r2SCAN gives SrPd4In2Al in R-3m, no. 166 an incompressibility of 77 GPa.
HSE06 with spin–orbit coupling predicts that free holes in InNbB2O6 in Pmn21, no. 31 has a maximum power factor per unit relaxation time (PF/τ) at 300 K of 6.8 ×10¹⁰ W/(m K² s), a maximum power factor per unit relaxation time (PF/τ) at 600 K of 16 ×10¹⁰ W/(m K² s) and a maximum power factor per unit relaxation time (PF/τ) at 900 K of 22 ×10¹⁰ W/(m K² s).
r2SCAN+rVV10 shifted to the HSE06 gap predicts that RbPaSe2Cl in P21/m, no. 11 has a refractive index at 589 nm for light polarized at 18° to a of 1.98, a refractive index (589 nm, 31° from c) of 2.10 and an index of refraction for b-polarized light (589 nm) of 2.25.
r2SCAN predicts that BaIr4Ge6 in I-42m has an atomic volume of 18.6 Å³/atom.
HSE06 predicts that Fr2AlSb2 in C2/c, no. 15 (remark: doubtful: the average over energy may be far from the value at the Fermi level itself, and can even change the other way) has a DOS near E_F (about ±0.4 eV) of 0.702 states/eV per atom.
r2SCAN gives Zr3Nb2Ge3 in P63/mcm, no. 193 a density of electronic states at ε_F of 0.56 per eV per atom.
r2SCAN+U gives HfV2O6 in Pbcn, no. 60 a maximum on-site magnetic moment of 0.78 Bohr magnetons, a magnetization of 0.25 T and an energy advantage of parallel spin alignment over the best alternative arrangement of 1.5 meV per magnetic atom.
r2SCAN predicts that Ca2Ni4Ge3As in P4mm, no. 99 has a Bader partial charge averaged over Ca sites of 1.41 e, a Bader partial charge averaged over Ni sites of -0.23 e, a Bader partial charge averaged over Ge sites of -0.38 e and a Bader partial charge averaged over As sites of -0.75 e.
HSE06 predicts that substitutional Re on the Si site in Si40N40O20 glass (at.%) (arithmetic mean over sites) (remark: this method missed its lab check in oxides; a learned potential made the glass; only 3 of 6 sites gave a value) has a vertical transition level (+2 → +1) relative to the valence band maximum of 1.09 eV and an E_CBM − ε_vert(+2→+1) of 3.73 eV.
SCAN predicts that Ba2HfSe4 in I4/mmm, no. 139 (remark: doubtful: it includes the strain energy of another functional's geometry) has a formation energy from the elements of -1.99 eV/atom.
r2SCAN predicts that La4CoRu3Si4 in P-4m2, no. 115 has a reflectance trough wavelength of 440 nm and a reflectivity at the bottom of the spectral dip of 41 %.
r2SCAN predicts that Pd3Cd in I4/mmm, no. 139 has an imaginary part of the dielectric constant due to interband transitions at 3 eV of 10 and an imaginary part of the dielectric constant due to interband transitions at 5 eV of 5.0.
r2SCAN with HSE06 band edges gives a film of VIr3 on Si(110) (remark: this method failed its lab check) an n-SBH of 0.67 eV and a p-SBH of 0.45 eV.
LDA predicts that a neutral vacancy on the I sublattice in LiH2SeI in Pmma, no. 51 (periodic cell with 40 atoms) has a M_tot per cell of 1 Bohr magnetons and a highest spin moment of any atom of 0.040 Bohr magnetons.
HSE06 gives CaPa2Se6 in C2/m, no. 12 a calculated minimum direct energy gap of 2.35 eV, a calculated E_gap with SO coupling of 2.15 eV and a calculated minimum vertical band gap in the presence of SOC of 2.17 eV.
r2SCAN+D3(BJ) predicts that Li4CuPBrCl in Imm2, no. 44 has an atomic volume of 20.3 Å³/atom.
r2SCAN gives a neutral La vacancy in LaYO3 in Ibca (site 8d at 0.25 0.22 0, La-rich) a formation enthalpy of 12.84 eV.
r2SCAN predicts that the (112) surface of Cu6Zn6Ge in I4/mmm, no. 139 has a surface energy of 1.09 J/m2.
r2SCAN+rVV10 predicts that rhombohedral SnSb2Te4(0001) covered by hexagonal ZnS(0001)A [4H polytype] has a work of interfacial separation of 0.36 J/m2, a d_min (film–substrate) of 2.56 Å and an interface dipole Δ of 0.21 eV.
r2SCAN with spin–orbit coupling predicts that free holes in SnGeTe2 in Pm, no. 6 (remark: The undoped crystal's own electrons and holes change the coefficient by 10 μV/K or more up to 10¹⁸ per cm³ at 300 K, up to 10¹⁹ at 600 K and up to 10¹⁹ at 900 K, and the second set's often at heavier doping and lower temperature too. Those values hang on the gap, and on giving electrons and holes the same relaxation time. r2SCAN usually makes a gap too narrow. HSE06 gives these bands a gap of 0.16 eV) has a (PF/τ)_max (300 K, abs(S) ≥ 100 μV/K) of 15 ×10¹⁰ W/(m K² s).
r2SCAN predicts that TiTaNi in Fddd, no. 70 has a ρλ figure of merit along the worst transport axis of 17.6 ×10⁻¹⁶ Ω m² and a degree of transport spin polarisation of -5 %.
r2SCAN gives Y2Pd4ZnSn3 in P-4m2 a reflectance trough wavelength of 410 nm and a reflectivity at the bottom of the spectral dip of 34 %.
r2SCAN+SOC predicts that Cu2ZnCl4 in P-42m has a hole effective mass (harmonic mean over directions) of 2.185 mₑ.
r2SCAN predicts that the (20-21) surface of Sm3FeAlS7 in P63, no. 173 (remark: may be polar) has a surface energy of 0.73 J/m2.
r2SCAN gives HfTi2Pd in P4mm, no. 99 a Fermi-level DOS including spin-orbit effects of 0.93 per eV per atom.
r2SCAN predicts that the (010) surface of Co2MnN3 in Imm2, no. 44 (remark: on (010), with the saddle 0.64 eV below the gas) has a r²SCAN barrier height E_b for dissociative chemisorption of gaseous H2O of 0.00 eV.
r2SCAN gives BaCd2(PO4)2 in R-3, no. 148 a hole effective mass in the ab plane of 2.8 mₑ and a hole effective mass along c of 3.4 mₑ.
r2SCAN+rVV10 predicts that CH4LiO3P in P21/c, no. 14 has a formation energy from the elements of -1.35 eV/atom.
mBEEF gives GePtO4 in Cmmm a formation energy from the elements of -1.21 eV/atom.
r2SCAN predicts that MnGe13Si17P in Pm, no. 6 has a b-axis hole mass m_h,b of 0.22 mₑ, a hole effective mass at 11° from the a axis of 0.39 mₑ and a hole effective mass at 11° from the normal to the ab plane of 1.7 mₑ.
r2SCAN with spin–orbit coupling predicts that Li4SrP2 in R-3m, no. 166 has a thermopower of the undoped material at 900 K assuming DOS-proportional scattering of -148 μV K⁻¹.
PBEsol predicts that KNaTa2O6 in Amm2, no. 38 (under 2.5 GPa pressure) has an ε_∞ (isotropic average) of 5.384 and a polarization-averaged long-wavelength refractive index of 2.320.